We ran HSE on an ordered Sn0.5Ge1.5C(11-20) slab in P3m1 (5.4 Å thick layer) (remark: doubtful: it includes the strain energy of another functional's geometry) and found that its γ_surf is 0.84 J/m^2. When ordered Ba1.5Ca0.5PCl in Cm is calculated with r²SCAN+rVV10, the E(VB) − E(VB−1) is 0.02 eV.